{"formula": "Cs2Cu2CrS4", "sg": "P42/mcm", "xc": "r2SCAN+SOC", "mL(Cu) with spins along the c direction [Bohr magnetons]": 0.005, "mL(Cr) with spins along the c direction [Bohr magnetons]": -0.034, "orbital contribution to the Cu magnetic moment with spins oriented along the a axis [Bohr magnetons]": 0.003, "orbital contribution to the Cr magnetic moment with spins oriented along the a axis [Bohr magnetons]": -0.024}
{"formula": "VFeRh2", "sg": "No. 123", "xc": "r2SCAN+SOC", "mL(V) with spins along the c direction [Bohr magnetons]": -0.009, "orbital contribution to the V magnetic moment with spins oriented along the a axis [Bohr magnetons]": -0.018}
{"formula": "FeVSe4", "sg": "No. 8", "xc": "r2SCAN+SOC", "orbital moment μL of Fe for b-axis magnetisation [Bohr magnetons]": 0.057, "orbital moment μL of V for b-axis magnetisation [Bohr magnetons]": -0.011}
{"formula": "Ti2Fe4GaAl", "sg": "No. 123", "xc": "r2SCAN+SOC", "Fe orbital moment for magnetization along [1 −1 0] [Bohr magnetons]": 0.027}
{"formula": "NiCo3As3S5", "sg": "No. 146", "xc": "r2SCAN+SOC", "mL(Ni) with spins along the c direction [Bohr magnetons]": 0.023, "mL(Co) with spins along the c direction [Bohr magnetons]": 0.022}
{"formula": "Ti4Mn3Co", "sg": "Pmmm", "xc": "r2SCAN+SOC", "mL(Co) with spins along the c direction [Bohr magnetons]": 0.043}
{"formula": "Mg4MnNb3N8", "sg": "No. 166", "xc": "r2SCAN+SOC", "mL(Nb) with spins along the c direction [Bohr magnetons]": -0.002, "orbital contribution to the Nb magnetic moment with spins oriented along the a axis [Bohr magnetons]": -0.002}
{"formula": "Ni3Ir", "sg": "No. 221", "xc": "r2SCAN+SOC", "orbital contribution to the Ni magnetic moment with spins oriented along the a axis [Bohr magnetons]": 0.051, "orbital contribution to the Ir magnetic moment with spins oriented along the a axis [Bohr magnetons]": 0.134}
{"formula": "Co4Ir", "sg": "No. 87", "xc": "r2SCAN+SOC", "mL(Co) with spins along the c direction [Bohr magnetons]": 0.077, "orbital contribution to the Co magnetic moment with spins oriented along the a axis [Bohr magnetons]": 0.077}
{"formula": "Hf6CrSi2", "sg": "No. 189", "xc": "r2SCAN+SOC", "Cr orbital moment for magnetization along [210] [Bohr magnetons]": -0.098, "mL(Cr) with spins along the c direction [Bohr magnetons]": -0.087}
{"formula": "Ti2CrAl", "sg": "No. 123", "xc": "r2SCAN+SOC", "mL(Ti) with spins along the c direction [Bohr magnetons]": -0.004, "orbital contribution to the Ti magnetic moment with spins oriented along the a axis [Bohr magnetons]": -0.004}
{"formula": "Zr3FeAl3Sn2", "sg": "No. 189", "xc": "r2SCAN+SOC", "mL(Zr) with spins along the c direction [Bohr magnetons]": -0.003, "orbital contribution to the Zr magnetic moment with spins oriented along the a axis [Bohr magnetons]": 0.000}
{"formula": "O3-NaVS2", "xc": "r2SCAN+SOC", "orbital contribution to the V magnetic moment with spins oriented along the a axis [Bohr magnetons]": -0.041}
{"formula": "YCo2", "sg": "No. 191", "xc": "r2SCAN+SOC", "mL(Co) with spins along the c direction [Bohr magnetons]": 0.049, "orbital contribution to the Co magnetic moment with spins oriented along the a axis [Bohr magnetons]": 0.061}
{"formula": "Rh2VGe", "sg": "Pmmn", "xc": "r2SCAN+SOC", "mL(V) with spins along the c direction [Bohr magnetons]": 0.001}
{"formula": "MnCoRuSn", "sg": "F-43m", "xc": "r2SCAN+SOC", "Co orbital moment for magnetization along [110] [Bohr magnetons]": 0.043, "Ru orbital moment for magnetization along [110] [Bohr magnetons]": -0.001}
{"formula": "NbWFe4", "sg": "F-43m", "xc": "r2SCAN+SOC", "orbital contribution to the W magnetic moment with spins oriented along the a axis [Bohr magnetons]": -0.071, "orbital contribution to the Fe magnetic moment with spins oriented along the a axis [Bohr magnetons]": 0.052}
{"formula": "SrAg2MnS4", "sg": "No. 121", "xc": "r2SCAN+SOC", "mL(Ag) with spins along the c direction [Bohr magnetons]": 0.026, "mL(S) with spins along the c direction [Bohr magnetons]": -0.003, "orbital contribution to the Ag magnetic moment with spins oriented along the a axis [Bohr magnetons]": 0.009, "orbital contribution to the S magnetic moment with spins oriented along the a axis [Bohr magnetons]": 0.000}
{"formula": "L12 Fe3Ga", "xc": "r2SCAN+SOC", "orbital contribution to the Fe magnetic moment with spins oriented along the a axis [Bohr magnetons]": 0.045}
{"formula": "Ti2VAl3", "sg": "No. 65", "xc": "r2SCAN+SOC", "mL(V) with spins along the c direction [Bohr magnetons]": -0.018, "orbital contribution to the Ti magnetic moment with spins oriented along the a axis [Bohr magnetons]": -0.009, "orbital contribution to the V magnetic moment with spins oriented along the a axis [Bohr magnetons]": -0.019}
{"formula": "C4H8CuO6", "sg": "No. 2", "xc": "r2SCAN+SOC", "orbital moment μL of Cu for spins parallel to [1 0.03 0.42] [Bohr magnetons]": 0.025, "orbital moment μL of Cu for spins parallel to [−0.68 −0.61 1] [Bohr magnetons]": 0.026}
{"formula": "TiCo4Ga3", "sg": "No. 139", "xc": "r2SCAN+SOC", "mL(Co) with spins along the c direction [Bohr magnetons]": 0.032, "orbital contribution to the Co magnetic moment with spins oriented along the a axis [Bohr magnetons]": 0.034}
{"formula": "Mn2Ni3As", "sg": "No. 166", "xc": "r2SCAN+SOC", "mL(As) with spins along the c direction [Bohr magnetons]": 0.002, "orbital contribution to the Ni magnetic moment with spins oriented along the a axis [Bohr magnetons]": 0.022, "orbital contribution to the As magnetic moment with spins oriented along the a axis [Bohr magnetons]": 0.000}
{"formula": "CsRa2Cr2F11", "sg": "No. 139", "xc": "r2SCAN+SOC", "mL(Cr) with spins along the c direction [Bohr magnetons]": -0.025, "orbital contribution to the Cr magnetic moment with spins oriented along the a axis [Bohr magnetons]": -0.025}
{"formula": "MnPdCu2", "sg": "No. 123", "xc": "r2SCAN+SOC", "mL(Cu) with spins along the c direction [Bohr magnetons]": 0.009, "orbital contribution to the Pd magnetic moment with spins oriented along the a axis [Bohr magnetons]": 0.019, "orbital contribution to the Cu magnetic moment with spins oriented along the a axis [Bohr magnetons]": 0.008}
{"formula": "Cs2TcBrCl5", "sg": "No. 107", "xc": "r2SCAN+SOC", "orbital contribution to the Br magnetic moment with spins oriented along the a axis [Bohr magnetons]": 0.003}
{"formula": "Ti2MnFe", "sg": "No. 225", "xc": "r2SCAN+SOC", "orbital contribution to the Ti magnetic moment with spins oriented along the a axis [Bohr magnetons]": -0.014, "orbital contribution to the Mn magnetic moment with spins oriented along the a axis [Bohr magnetons]": 0.007, "orbital contribution to the Fe magnetic moment with spins oriented along the a axis [Bohr magnetons]": 0.033}
{"formula": "VCoRuSi", "sg": "F-43m", "xc": "r2SCAN+SOC", "orbital contribution to the V magnetic moment with spins oriented along the a axis [Bohr magnetons]": -0.004, "orbital contribution to the Co magnetic moment with spins oriented along the a axis [Bohr magnetons]": 0.030, "orbital contribution to the Ru magnetic moment with spins oriented along the a axis [Bohr magnetons]": -0.009}
{"formula": "VCrNi14", "sg": "P4/mmm", "xc": "r2SCAN+SOC", "mL(V) with spins along the c direction [Bohr magnetons]": -0.013, "orbital contribution to the V magnetic moment with spins oriented along the a axis [Bohr magnetons]": -0.006}
{"formula": "Ca4GdO(BO3)3", "sg": "Cm", "xc": "r2SCAN+SOC", "orbital moment μL of Gd for spins parallel to [−0.06 1 −0.07] [Bohr magnetons]": 0.012, "orbital moment μL of Gd for spins parallel to [1 0.02 0.90] [Bohr magnetons]": 0.012}
{"formula": "Ti2NbFe9", "sg": "No. 166", "xc": "r2SCAN+SOC", "mL(Nb) with spins along the c direction [Bohr magnetons]": -0.026}
{"formula": "Co4Ga", "sg": "I4/m", "xc": "r2SCAN+SOC", "mL(Co) with spins along the c direction [Bohr magnetons]": 0.067, "orbital contribution to the Co magnetic moment with spins oriented along the a axis [Bohr magnetons]": 0.065}